## monoclinic Ca2HfNbN4 (P2/m, No. 10)
MACE-MPA-0 (machine-learned potential) results
unit cell volume: 102.1 Å³
number of atoms in the cell: 8

## monoclinic Ba3PN (P2_1/c, No. 14)
r2SCAN+rVV10 results
unit cell volume (Z = 4): 591.6 Å³
volume per atom: 29.58 Å³

## tetragonal CsAgCl2 (I-4m2, No. 119)
r2SCAN results
unit cell volume (8 atoms): 246.6 Å³

## Mg3CdTi4N8 (P1)
PBEsol results
unit cell volume: 202.2 Å³
number of formula units Z: 1

## orthorhombic Sr2ScNbO6 (Pmm2, No. 25)
PBEsol results
unit cell volume (Z = 1): 132.4 Å³

## hexagonal Na2Zn2AlAs3 (P6_3mc, No. 186)
PBE results
unit cell volume (Z = 2): 356.3 Å³
volume per atom: 22.27 Å³

## rhombohedral Gd10Lu3Sc3O24 (R3, No. 146)
r2SCAN results
unit cell volume (hexagonal axes, Z = 3): 1756 Å³

## monoclinic In3Ga4SbAs6 (Cm, No. 8)
PET-OMat-S (machine-learned potential) results
unit cell volume: 757.9 Å³
number of atoms in the cell: 28

## rhombohedral GaCrO3 (R32, No. 155)
r2SCAN results
unit cell volume (hexagonal axes): 290.1 Å³
number of atoms in the cell: 30

## orthorhombic Mg2ScIn3 (Cmmm, No. 65)
r2SCAN results
unit cell volume (12 atoms): 264.7 Å³
volume per atom: 22.06 Å³

## Na5USe5 (C2/m)
r2SCAN+rVV10 results
unit cell volume (22 atoms): 599.3 Å³

## cubic Na3LiCl4 (P-43m, No. 215)
PBE results
unit cell volume: 222.5 Å³
number of formula units Z: 1

## pyroxene-type BiGaO3
r2SCAN results
unit cell volume (20 atoms): 278.4 Å³

## cubic SnTe3O8 (Ia-3, No. 206)
r2SCAN results
unit cell volume (Z = 8): 1427 Å³
volume per atom: 14.86 Å³

## cubic Cu6InO8 (Fm-3m, No. 225)
PBEsol results
unit cell volume (60 atoms): 761.6 Å³

## trigonal TiMoN2 (P3m1, No. 156)
PET-OMat-S (machine-learned potential) results
unit cell volume (4 atoms): 48.41 Å³

## tetragonal Ga4Si (I4/m, No. 87)
HSE06 results
unit cell volume (Z = 2): 177.5 Å³

## rhombohedral caesium dichloroiodide (R-3m, No. 166)
LDA results
unit cell volume (hexagonal axes, Z = 3): 384.0 Å³
volume per atom: 32.00 Å³

## tetragonal Zr2Sn (I4/mcm, No. 140)
r2SCAN+SOC results
unit cell volume: 274.9 Å³
number of formula units Z: 4
volume per atom: 22.91 Å³

## monoclinic NaInF4 (P2/c, No. 13)
r2SCAN results
unit cell volume (12 atoms): 166.1 Å³

## rhombohedral KNa2Au3Sb2 (R-3m, No. 166)
r2SCAN results
unit cell volume (hexagonal axes): 636.3 Å³
number of formula units Z: 3

## HfAg (P4/nmm)
r2SCAN-L results
unit cell volume: 78.24 Å³
number of formula units Z: 2

## LuCu3Fe4O12 (Im-3)
r2SCAN+U results
unit cell volume: 398.0 Å³
number of formula units Z: 2

## tetragonal Tc4Al3 (I4/mmm, No. 139)
r2SCAN results
unit cell volume (14 atoms): 195.0 Å³